Simulation summary

DFT (r2SCAN) run on Co2TaGa [Fm-3m] finished: energy above the hull (EAH) = 0.0 meV per atom, atomization energy per atom = 5.43 eV atom⁻¹, total density of states (TDOS) at EF = 0.18 per eV per atom, Sommerfeld constant without mass enhancement = 1.72 mJ/(mol K²), ρ_calc = 11.85 g/cm³, formation energy E_f calculated with spin–orbit coupling (SOC) = -0.370 eV atom⁻¹
DFT (r2SCAN) run on PdAgAu6 [Amm2] finished: energy above the hull (EAH) = 11 meV per atom, atomization energy per atom = 3.51 eV atom⁻¹, total density of states (TDOS) at EF = 0.31 per eV per atom, Sommerfeld constant without mass enhancement = 5.84 mJ/(mol K²), ρ_calc = 16.89 g/cm³, formation energy E_f calculated with spin–orbit coupling (SOC) = -0.068 eV atom⁻¹